tetragonal PdNbTi [P4/nmm, #129] by r2SCAN → unscreened plasma energy of free electrons 4.12 eV, least unscreened plasma energy over polarisations 3.29 eV, lowest plasmon 11.49 eV, plasmonic quality −ε1/ε2 at 633 nm 0.09, sunlight absorbed by an opaque piece 36 %, daylight through a 10 nm film 17 %
Ge28As29Se13S30 glass by r2SCAN+rVV10 (remark: a learned potential made the glass) → density 3.935 g/cm³, Young's modulus 26.411 GPa, mean coordination 2.833, mean bond length 2.369 Å, formation energy -0.118 eV/atom
monoclinic In5Pt2Zr4 [P2/m, #10] by r2SCAN → elastic constant (C46) 1.9 GPa
NdPt2(100) on top of zinc gallium selenide (100) by r2SCAN+rVV10 with HSE06 band edges (remark: this method failed a lab check: a barrier's change between two metals on one substrate; 4f levels left out) → electron barrier 0.896 eV, hole barrier 1.53 eV